Calculated properties

| crystal | symmetry | functional | result |
|---|---|---|---|
| orthorhombic Hf5TaRu6 | Immm, orthorhombic | r²SCAN | CIE L* 76; CIE a* 2; CIE b* 1; CIELAB chroma C* 2 |
| tetragonal Ti2CrPt | P4/mmm, tetragonal | r²SCAN | CIE L* 78; CIE a* 2; CIE b* -1; CIELAB chroma C* 2 |
| ScPd9Bi2 | P4/mmm | r²SCAN | CIE L* 83; CIE a* 0.00; CIE b* 2; CIELAB chroma C* 2 |
| trigonal Ti6Al2O | P-3m1, trigonal | r²SCAN | CIE L* 78; CIE a* 2; CIE b* 4; CIELAB chroma C* 5 |
| Sr3In3Ga2 | Cmcm | r²SCAN | CIE L* 81; CIE a* -3; CIE b* -2; CIELAB chroma C* 4 |
| monoclinic NiAuZn | Cm, monoclinic | r²SCAN | CIE L* 79; CIE a* 3; CIE b* 0.00; CIELAB chroma C* 3 |
| SrPdPtGa2 | P4/nmm | r²SCAN | CIE L* 84; CIE a* -2; CIE b* 10; CIELAB chroma C* 10 |
| orthorhombic BaPdGa | Pbcm, orthorhombic | r²SCAN | CIE L* 81; CIE a* -1; CIE b* 8; CIELAB chroma C* 8 |
| orthorhombic V3Ru4Ge | Pmmm, orthorhombic | r²SCAN | CIE L* 81; CIE a* 1; CIE b* -1; CIELAB chroma C* 1 |
| rhombohedral MnCo2Zn2 | R-3m, rhombohedral | r²SCAN | CIE L* 75; CIE a* 2; CIE b* -2; CIELAB chroma C* 3 |
| tetragonal ScRu2In | P4/mmm, tetragonal | r²SCAN | CIE L* 69; CIE a* -1; CIE b* -6; CIELAB chroma C* 6 |
| monoclinic Ag5GeTe6 | C2/m, monoclinic | r²SCAN+rVV10 | CIE L* 71; CIE a* 6; CIE b* 6; CIELAB chroma C* 9 |
| CaPtAu3 | Cmcm | r²SCAN | CIE L* 78; CIE a* 0.00; CIE b* 3; CIELAB chroma C* 3 |
| rhombohedral CaRh4O8 | R-3m, rhombohedral | r²SCAN | CIE L* 52; CIE a* -3; CIE b* -11; CIELAB chroma C* 12 |
| orthorhombic CaPdPt | Imma, orthorhombic | r²SCAN | CIE L* 80; CIE a* 4; CIE b* 6; CIELAB chroma C* 8 |
| tetragonal HfZr2Ti | I-4m2, tetragonal | r²SCAN | CIE L* 79; CIE a* 2; CIE b* 2; CIELAB chroma C* 3 |
| orthorhombic Zr3Rh2Cu | Cmmm, orthorhombic | r²SCAN | CIE L* 76; CIE a* 7; CIE b* 19; CIELAB chroma C* 20 |
| tetragonal CaNi2SiP | I4mm, tetragonal | r²SCAN | CIE L* 65; CIE a* 11; CIE b* -5; CIELAB chroma C* 12 |
| monoclinic SrMg3In9 | C2/m, monoclinic | r²SCAN | CIE L* 92; CIE a* -1; CIE b* -2; CIELAB chroma C* 2 |
| rhombohedral Rh3S8 | R-3, rhombohedral | r²SCAN | CIE L* 71; CIE a* 4; CIE b* 0.00; CIELAB chroma C* 4 |
| orthorhombic Sr2InSn6 | Immm, orthorhombic | r²SCAN | CIE L* 80; CIE a* 0.00; CIE b* -3; CIELAB chroma C* 3 |
| LuMn6Ge6 | P6/mmm | r²SCAN | CIE L* 76; CIE a* 4; CIE b* 5; CIELAB chroma C* 6 |
| hexagonal Mg2PdGa | P6_3/mmc, hexagonal | r²SCAN | CIE L* 83; CIE a* -3; CIE b* 12; CIELAB chroma C* 12 |
| Mg5AuZn4 | P4/mmm | r²SCAN | CIE L* 94; CIE a* 2; CIE b* 4; CIELAB chroma C* 5 |
| orthorhombic Sc2MgZn8 | Immm, orthorhombic | r²SCAN | CIE L* 83; CIE a* 3; CIE b* 1; CIELAB chroma C* 4 |
| Mn3Co4Ge | I4/mmm | r²SCAN | CIE L* 76 |
| Ti3PdO | Pm-3m | r²SCAN | CIE L* 80; CIE a* -9; CIE b* 13; CIELAB chroma C* 16 |
| tetragonal TiCu4Zn3 | P4/mmm, tetragonal | r²SCAN | CIE L* 76; CIE a* 1; CIE b* -3; CIELAB chroma C* 3 |
| tetragonal TiRhPdGe | I-4m2, tetragonal | r²SCAN | CIE L* 78; CIE a* -2; CIE b* 1; CIELAB chroma C* 2 |
| hexagonal Zr2Co3Si | P6_3/mmc, hexagonal | r²SCAN | CIE L* 80; CIE a* 4; CIE b* -3; CIELAB chroma C* 5 |
| orthorhombic Sr3Rh2Ga9 | Immm, orthorhombic | r²SCAN | CIE L* 78; CIE a* 0.00; CIE b* 3; CIELAB chroma C* 3 |
| hexagonal Nb4AuC2Sb | P-6m2, hexagonal | r²SCAN | CIE L* 78; CIE a* 2; CIE b* 2; CIELAB chroma C* 3 |